Calculated properties

compound  space group  system  functional  remark  result
AcCl3  P63/m  interstitial Li  DD-RSH-CAM  further charges may be stable  transition level ε(+/0) measured from the VBM 7.34 eV; donor ionization energy (+/0) 0.61 eV
BeZn3S4  I-42m, #121  Zn_S center  r²SCAN with HSE06 band edges  -  transition level ε(-/2-) measured from the VBM 3.75 eV; transition level ε(-/2-) measured down from the CBM 0.25 eV
ZrBaO3  I4/mcm, #140  F_O center, site 4a: 0 0 0.25  HSE06  further charges may be stable  transition level ε(+/0) measured from the VBM 4.70 eV; donor ionization energy (+/0) 0.00 eV
4H-SiC  P63mc  Fe on Si's site, site 2b at 1/3 2/3 0.25  HSE06  -  transition level ε(2+/+) measured from the VBM 0.08 eV; transition level ε(2+/+) measured down from the CBM 3.06 eV; transition level ε(-/2-) measured from the VBM 2.86 eV; transition level ε(-/2-) measured down from the CBM 0.28 eV
zircon-type ZrSiO4  -  N_O-N_O pair  HSE06  N_O–N_O(+4) may not be converged; the host may rearrange around N_O–N_O(+3); the host may rearrange around N_O–N_O(+4)  transition level ε(4+/3+) measured from the VBM 0.74 eV; transition level ε(4+/3+) measured down from the CBM 5.71 eV
Sc2S3  C2/m, #12  N_S center, Wyckoff position 4i (0.26, 0, 0.76)  HSE06  -  transition level ε(+/-) measured from the VBM 0.48 eV; transition level ε(+/-) measured down from the CBM 1.44 eV
ordered Hg0.25Cd0.75S  P-43m, #215  Li_Cd center  r²SCAN+rVV10 with HSE06 band edges  -  transition level ε(+/-) measured from the VBM 0.33 eV; transition level ε(+/-) measured down from the CBM 1.33 eV
chalcopyrite SnMgSb2  -  Sb_Sn center  HSE06  -  transition level ε(+/0) measured from the VBM 0.84 eV; donor ionization energy (+/0) 0.18 eV
RhInSr3O6  R-3c, #167  Mg_In center  HSE06  further charges may be stable  acceptor ionization energy (0/-) 0.82 eV; transition level ε(0/-) measured down from the CBM 2.50 eV
glassy O-Al-Si (25 at.% Al and 12.5 at.% Si, balance O)  -  In_Al center, averaged over sites  HSE06  this method failed its lab check; a learned potential made the glass; HSE06 spreads holes too much in silica  acceptor ionization energy (0/-) 4.64 eV; transition level ε(0/-) measured down from the CBM 1.10 eV; transition level ε(-/2-) measured from the VBM 4.13 eV; transition level ε(-/2-) measured down from the CBM 1.61 eV; transition level ε(0/2-) measured from the VBM 4.39 eV; transition level ε(0/2-) measured down from the CBM 1.35 eV
YOF  P2_1/c, #14  O_F center  HSE06  -  acceptor ionization energy (0/-) 1.41 eV; transition level ε(0/-) measured down from the CBM 5.25 eV
Cd(CH4N2S)2(SCN)2·2H2O  P-1  N vacancy  DD-RSH-CAM  -  transition level ε(2-/3-) measured from the VBM 4.80 eV; transition level ε(2-/3-) measured down from the CBM 1.66 eV